Calculated properties

Q: What does CHGNet 0.3.0 (machine-learned potential) give for Be12Ta [I4/mmm]?
A: The unit cell volume is 224.9 Å³ and the number of atoms in the cell is 26.

Q: What does PET-OMAD-S+D3(BJ) (machine-learned potential) give for Al2S3 [Cc, #9]?
A: The cell volume V is 402.8 Å³ and the number of atoms in the cell is 20.

Q: What does r2SCAN+U give for Cu2O3 [R-3c, #167]?
A: The volume of the conventional unit cell (hexagonal axes) is 282.6 Å³, the number of formula units Z is 6 and the volume per atom is 9.420 Å³.

Q: What does HSEsol give for BaCd18Se36Zn17 [I-4, #82]?
A: The volume of the unit cell is 3673 Å³, the number of atoms in the cell is 144 and the volume per atom is 25.51 Å³.

Task: estimate the r2SCAN result for Al4N2AsSb [P-42m].
Answer: cell volume 132.7 Å³, number of formula units Z 1 and volume per atom 16.58 Å³

Task: estimate the PBEsol result for Si.
Answer: cell volume V 160.4 Å³ and number of atoms in the cell 8

Task: estimate the r2SCAN result for NiZr4S8 [P3m1].
Answer: unit cell volume 274.2 Å³, number of formula units Z 1 and volume per atom 21.09 Å³

Q: What does HSE06 give for Cd2Hg2STe3 [P3m1, #156]?
A: The unit cell volume is 263.1 Å³ and the number of atoms in the cell is 8.

Q: What does rigid-ion Morse (force field) give for MgO2Zn [R3m, #160]?
A: The unit-cell volume (hexagonal axes) is 285.1 Å³ and the number of atoms in the cell is 24.

Q: What does PBEsol give for CaN2Si [I-42d, #122]?
A: The cell volume is 190.2 Å³, the number of atoms in the cell is 16 and the volume per atom is 11.89 Å³.

Task: estimate the PBEsol result for AuNiZr2 [P4mm, #99].
Answer: unit cell volume 70.73 Å³ and number of atoms in the cell 4

Q: What does r2SCAN give for NaCo4Se4 [Pmm2]?
A: The unit cell volume (9 atoms) is 200.8 Å³.

Q: What does r2SCAN+rVV10 give for Cu2GeMgSe4 [I-4, #82]?
A: The unit cell volume is 357.4 Å³ and the number of atoms in the cell is 16.

Task: estimate the r2SCAN result for CaLaS2 [P4/mmm, #123].
Answer: conventional cell volume 98.00 Å³ and number of formula units Z 1

Task: estimate the r2SCAN result for CaNiZn2 [Cmcm, #63].
Answer: cell volume V (Z = 4) 287.2 Å³ and volume per atom 17.95 Å³

Q: What does r2SCAN give for H6SrV2 [Fd-3m, #227]?
A: The volume of the conventional unit cell is 705.6 Å³ and the number of formula units Z is 8.